First-principles data

crystal & symmetry & system & theory & result \\
\hline
Li2CrV3O8 & C2/c & - & HSE06 & magnitude of the largest Cr magnetic moment within atomic spheres 2.42 μ_B; magnitude of the largest V magnetic moment within atomic spheres 1.42 μ_B \\
U2O(PO4)2 & Cmce & - & r2SCAN+U & magnetic moment per atom 0.00 μB per atom \\
Zr5InPb3 & P63/mcm & - & r2SCAN & unscreened intraband plasma energy 2.64 eV; unscreened plasma energy (minimum over polarisation directions) 1.94 eV; lowest plasmon excitation energy 15.75 eV; absorptance averaged over the solar spectrum in the opaque limit 48 %; luminous transmittance T_lum for a 10 nm thin film 26 %; width of the hyperbolic frequency range 0.00 eV \\
Ba3ZnON2 & P4/mmm & nitrogen-site carbon, at the allowed chemical potentials that minimize its formation energy & r2SCAN with HSE06 band edges & formation energy with the Fermi level at midgap 3.48 eV \\